Computed values

DFT-HSE06 run on Cs2NaCoC6N6 (Fm-3m, No. 225), biaxially strained by +3.6% in the (001) plane finished: V/N = 22 Å³ per atom